Computed values

- ScGaS3, two-dimensional crystal, parallel bilayer, S-on-Ga stacking: LDA binding energy of the two layers 0.234 J/m²
- trigonal CsPb2RhO6 (#162): r2SCAN+rVV10 theoretical least direct gap 1.43 eV